DFT results

Within DFT (r2SCAN), Cu4SSeTe2 [P3m1] (+3% biaxial strain in the (10-10) plane) is found to have a volume of 22 Å^3/atom.

Ca7BiSi8Te8O48 [P312] was studied in r²SCANh, where its volume equals 12 Å^3/atom.

Within PET-OMAD-S (machine-learned potential), Mg2Cd2S3Se [R3m] is found to have a volume of 24 Å^3/atom.

Within r²SCAN+rVV10, LaAgGeTe3 [No. 11] is found to have a volume of 29 Å^3/atom.